YNi<sub>6</sub>Sn<sub>6</sub> [P6/mmm]
functional: DFT-r2SCAN
density: 8.85 g/cm³
energy above competing phases: 81 meV/atom
cohesive energy: 4.22 eV/atom
states at Fermi level: 0.40 per eV per atom

Rb<sub>2</sub>CuBeBr<sub>6</sub> [P2<sub>1</sub>/m]
functional: r2SCAN+rVV10
largest atomic moment: 0.49 μB
magnetisation: 0.00 T
lead of parallel spins over the best other order: -22 meV per magnetic atom

LiSi8 [P-6m2]
functional: PBEsol, harmonic
lowest optical phonon at Γ (negative if imaginary) by PBEsol: 92 cm⁻¹
highest phonon at Γ without the LO shift by PBEsol: 479 cm⁻¹
lowest phonon among the waves that double the cell (negative if imaginary) by PBEsol: 21 cm⁻¹
most imaginary phonon (negative, or 0 if there is none) by PBEsol: 0 cm⁻¹
top of the phonon spectrum by PBEsol: 479 cm⁻¹
mean phonon frequency by PBEsol: 298 cm⁻¹

Zr<sub>3</sub>InH [Pm-3m]
functional: DFT-r2SCAN
volume: 18.0 Å³/atom

PdCu<sub>2</sub>H<sub>2</sub> [I4/mmm]
functional: DFT-r2SCAN
density: 8.86 g/cm³
cohesive energy: 3.24 eV/atom
states at Fermi level: 0.199 per eV per atom

Tl3PS3 [R3m]
functional: r2SCAN+rVV10
shear modulus: 9 GPa
Young's modulus: 24 GPa

IrSe<sub>2</sub> [P4<sub>2</sub>/mnm]
functional: DFT (LDA)
density of states within about 0.2 eV of the Fermi level: 1.106 states/eV per atom

YNiSb [F-43m], +3% uniaxial strain along [001]
functional: DFT-PBEsol
energy relative to the unstrained cell: 9.915 meV/atom
uniaxial stress, positive in tension: 5.088 GPa

Ir<sub>3</sub>Be<sub>4</sub> [R-3]
functional: DFT-r2SCAN
net moment: 0.00 μB/atom

Cs<sub>2</sub>KP<sub>7</sub> [Cm]
functional: r2SCAN+rVV10
volume: 32.7 Å³/atom

Sb4C3 [R-3m]
functional: DFT-PBEsol
lowest optical phonon at the zone centre (negative if imaginary): -340.5 cm⁻¹

Mg<sub>2</sub>Si [Fm-3m], -0.8% biaxial strain in the (001) plane
functional: GW (G0W0 from PBE)
calculated smallest direct gap: 2.523 eV
measured: unstrained Mg2Si (Fm-3m): smallest direct gap 2.17 eV